Computed values

crystal & space group & theory & result \\
\hline
Sc$_{4}$In$_{3}$Si & No. 25 & r2SCAN meta-GGA & absorptive part of the interband relative permittivity at 3 eV 8.5; absorptive part of the interband relative permittivity at 5 eV 14 \\
Ca$_{2}$Zn$_{5}$Ge$_{3}$ & No. 72 & r2SCAN meta-GGA & absorptive part of the interband relative permittivity at 3 eV 20; absorptive part of the interband relative permittivity at 5 eV 6.9 \\
LaNi$_{12}$B$_{6}$ & No. 36 & r2SCAN meta-GGA & absorptive part of the interband relative permittivity at 3 eV 10; absorptive part of the interband relative permittivity at 5 eV 8.5 \\
Zr$_{2}$MnIr & No. 123 & r2SCAN meta-GGA & absorptive part of the interband relative permittivity at 0.5 eV 63; absorptive part of the interband relative permittivity at 0.75 eV 49; absorptive part of the interband relative permittivity at 1 eV 33; absorptive part of the interband relative permittivity at 1.25 eV 32; absorptive part of the interband relative permittivity at 1.5 eV 35; absorptive part of the interband relative permittivity at 2 eV 19 \\
BaRhAgSn$_{2}$ & No. 119 & r2SCAN meta-GGA & absorptive part of the interband relative permittivity at 3 eV 9.7; absorptive part of the interband relative permittivity at 5 eV 7.5 \\
Ca3Pd3Tl2Pb & Amm2 & r2SCAN meta-GGA & absorptive part of the interband relative permittivity at 3 eV 7.6; absorptive part of the interband relative permittivity at 5 eV 4.5 \\
Ba$_{2}$Ag$_{2}$Au & No. 38 & r2SCAN meta-GGA & absorptive part of the interband relative permittivity at 0.5 eV 39; absorptive part of the interband relative permittivity at 0.75 eV 28; absorptive part of the interband relative permittivity at 1 eV 36; absorptive part of the interband relative permittivity at 1.25 eV 23; absorptive part of the interband relative permittivity at 1.5 eV 16; absorptive part of the interband relative permittivity at 2 eV 9.1 \\
Hg2Cd & I4/mmm & r2SCAN meta-GGA & absorptive part of the interband relative permittivity at 3 eV 12; absorptive part of the interband relative permittivity at 5 eV 1.6 \\
Hf2TiC3 & Pnma & r2SCAN meta-GGA & absorptive part of the interband relative permittivity at 3 eV 13; absorptive part of the interband relative permittivity at 5 eV 8.7 \\
CsCl-type uranium arsenide & - & r2SCAN meta-GGA & absorptive part of the interband relative permittivity at 0.5 eV 32; absorptive part of the interband relative permittivity at 0.75 eV 22; absorptive part of the interband relative permittivity at 1 eV 22; absorptive part of the interband relative permittivity at 1.25 eV 22; absorptive part of the interband relative permittivity at 1.5 eV 22; absorptive part of the interband relative permittivity at 2 eV 22 \\
YAgAl & C2/m & r2SCAN meta-GGA & absorptive part of the interband relative permittivity at 3 eV 7.9; absorptive part of the interband relative permittivity at 5 eV 7.8 \\
K$_{8}$SrTe$_{6}$ & No. 121 & r2SCAN+rVV10 & absorptive part of the interband relative permittivity at 3 eV 0.33; absorptive part of the interband relative permittivity at 5 eV 6.7 \\
MgTi$_{2}$ & No. 139 & r2SCAN meta-GGA & absorptive part of the interband relative permittivity at 0.5 eV 35; absorptive part of the interband relative permittivity at 0.75 eV 40; absorptive part of the interband relative permittivity at 1 eV 43; absorptive part of the interband relative permittivity at 1.25 eV 36; absorptive part of the interband relative permittivity at 1.5 eV 32; absorptive part of the interband relative permittivity at 2 eV 25 \\
Ba2MgAg6Zn & C2/m & r2SCAN meta-GGA & absorptive part of the interband relative permittivity at 0.5 eV 77; absorptive part of the interband relative permittivity at 0.75 eV 45; absorptive part of the interband relative permittivity at 1 eV 41; absorptive part of the interband relative permittivity at 1.25 eV 30; absorptive part of the interband relative permittivity at 1.5 eV 22; absorptive part of the interband relative permittivity at 2 eV 12 \\
BaMgAgZn2 intermetallic & Imm2, orthorhombic & r2SCAN meta-GGA & absorptive part of the interband relative permittivity at 3 eV 6.7; absorptive part of the interband relative permittivity at 5 eV 3.0 \\
La$_{2}$ScPd$_{3}$Ga$_{4}$ & No. 115 & r2SCAN meta-GGA & absorptive part of the interband relative permittivity at 0.5 eV 78; absorptive part of the interband relative permittivity at 0.75 eV 51; absorptive part of the interband relative permittivity at 1 eV 42; absorptive part of the interband relative permittivity at 1.25 eV 26; absorptive part of the interband relative permittivity at 1.5 eV 25; absorptive part of the interband relative permittivity at 2 eV 13 \\